{"formula": "monoclinic LaYAs2Te2", "sg": "P21/m", "case": "superlattice period 2 + 2", "xc": "PBEsol", "formation energy [eV atom⁻¹]": -1.23}
{"formula": "tetragonal NiPd2F6", "sg": "P42/mnm", "xc": "r2SCAN+U", "atomic volume [Å³/atom]": 13.1}